Simulation summary

Q: What does r²SCAN give for Np3PN6 [Cmc21]?
A: The effective mass of electrons is 2.30 m₀.

Task: estimate the r²SCAN result for V4Mn3Fe [#47].
Answer: 3d orbital population per V atom (occupied states) 3.9, occupied V 3d band center relative to the Fermi level -2.00 eV, 3d orbital population per Mn atom (occupied states) 5.8, occupied Mn 3d band center relative to the Fermi level -2.53 eV, 3d orbital population per Fe atom (occupied states) 6.7 and occupied Fe 3d band center relative to the Fermi level -3.10 eV